First-principles data

According to GW (G0W0@r2SCAN), Cu2GeS2Se2Zn (Pmn21, No. 31) has a quasiparticle weight at valence top of 0.70 and a quasiparticle weight at conduction bottom of 0.76.

According to GW (G0W0@HSE06), Ag2HgS2Se2Sn (C2, No. 5) has a quasiparticle weight at valence top of 0.75 and a quasiparticle weight at conduction bottom of 0.78.

At the GW (G0W0@r2SCAN) level, CsLuS2 (R-3m, No. 166) shows a quasiparticle weight at valence top of 0.78 and a quasiparticle weight at conduction bottom of 0.82.

At the GW (G0W0@r2SCAN) level, CLaO (C2/m, No. 12) shows a quasiparticle weight at valence top of 0.76 and a quasiparticle weight at conduction bottom of 0.81.

According to GW (G0W0@r2SCAN), BiCu2LaO2S2 (P4mm, No. 99) has a quasiparticle weight at valence top of 0.72 and a quasiparticle weight at conduction bottom of 0.79.

At the GW (G0W0@r2SCAN) level, CuP2 (P21/c, No. 14) shows a quasiparticle weight at valence top of 0.74 and a quasiparticle weight at conduction bottom of 0.76.

According to GW (G0W0@HSE06), Cu2CdGeTe4 (I-42m) has a quasiparticle weight at valence top of 0.75 and a quasiparticle weight at conduction bottom of 0.77.

At the GW (G0W0@r2SCAN) level, Cu2MgO4 (Pbcm, No. 57) shows a quasiparticle weight at valence top of 0.65 and a quasiparticle weight at conduction bottom of 0.66.

According to GW (G0W0@r2SCAN), AsCa2O12W2Y (I41/a, No. 88) has a quasiparticle weight at valence top of 0.77, a quasiparticle weight at conduction bottom of 0.81 and a calculated band gap with spin-orbit coupling of 6.28 eV.

At the GW (G0W0@r2SCAN) level, SrCu3O4 (Cmmm) shows a quasiparticle weight at valence top of 0.70 and a quasiparticle weight at conduction bottom of 0.65.